1. ErAgSn (P63mc, no. 186), element: Sn: r2SCAN+rVV10 site-to-site spread in ¹¹⁹Sn isomer shift (δ_max − δ_min) 0.00 mm/s, peak separation of the ¹¹⁹Sn quadrupole doublet 0.48 mm/s